calcium iridate [C2/m, No. 12] / DFT (r2SCAN) / unit-cell volume (Z = 12): 747.6 Å³
indium sulfide [C2/m, No. 12] / DFT (LDA) / unit-cell volume (20 atoms): 444.0 Å³
EuPO4 [P21/c] / r2SCAN0 / unit-cell volume: 279.8 Å³ / number of atoms in the cell: 24 / volume per atom: 11.66 Å³
GaONCl4 [P1, No. 1] / r2SCAN+D4 / unit-cell volume (Z = 1): 176.3 Å³
K2YBiTe4 [P2/m] / PET-OMat-S (machine-learned potential) / unit-cell volume: 297.5 Å³ / number of formula units Z: 1
Pt3Ga7 [Im-3m, No. 229] / DFT (r2SCAN) / unit-cell volume: 680.8 Å³ / number of formula units Z: 4
MnCoPd [P3m1, No. 156] / SevenNet-0 (machine-learned potential) / unit-cell volume (Z = 1): 36.51 Å³ / volume per atom: 12.17 Å³
Y2PdInSn4 [P4/mmm] / PET-OMat-S (machine-learned potential) / unit-cell volume: 192.9 Å³ / number of formula units Z: 1